Calculated properties

* ordered Sn<sub>0.875</sub>Ge<sub>0.125</sub>O<sub>2</sub> in Immm, orthorhombic: r²SCAN specific heat capacity at 300 K 0.382 J/(g K)
* Zn2TeSe in I-42d: r2SCAN+rVV10 specific heat capacity at 300 K 0.284 J/(g K)